Computed values

HfSnAs2 (space group P-6m2)
functional: r²SCAN
distance between the nearest hafnium and arsenic atoms: 2.68 angstrom
distance between the nearest tin and arsenic atoms: 2.85 angstrom

rhombohedral MnCaF$_{6}$ (space group #148)
functional: r2SCAN+U
distance between the nearest manganese and fluorine atoms: 1.81 angstrom
distance between the nearest calcium and fluorine atoms: 2.26 angstrom

Pt2Sn (space group I4/mmm)
functional: r²SCAN
distance between the nearest platinum and tin atoms: 2.71 angstrom

monoclinic V$_{2}$CsSbO$_{8}$ (space group #14)
functional: r²SCAN
distance between the nearest vanadium and oxygen atoms: 1.60 angstrom
distance between the nearest antimony and oxygen atoms: 1.97 angstrom
distance between the nearest cesium and oxygen atoms: 3.05 angstrom

C4H8Cl4O2Te (space group Cmcm)
functional: r2SCAN+rVV10
distance between the nearest carbon and hydrogen atoms: 1.09 angstrom
distance between the nearest carbon and oxygen atoms: 1.44 angstrom
distance between the nearest tellurium and chlorine atoms: 2.36 angstrom

Sc2ZrRu3Si3 (space group Amm2)
functional: r²SCAN
distance between the nearest ruthenium and silicon atoms: 2.42 angstrom
distance between the nearest scandium and silicon atoms: 2.69 angstrom
distance between the nearest zirconium and silicon atoms: 2.72 angstrom

monoclinic Mn$_{2}$Bi$_{3}$O$_{7}$ (space group #8)
functional: r2SCAN+U
distance between the nearest manganese and oxygen atoms: 1.89 angstrom
distance between the nearest bismuth and oxygen atoms: 2.14 angstrom

orthorhombic RuY$_{5}$Si$_{2}$ (space group #55)
functional: r²SCAN
distance between the nearest yttrium and ruthenium atoms: 2.66 angstrom
distance between the nearest yttrium and silicon atoms: 3.00 angstrom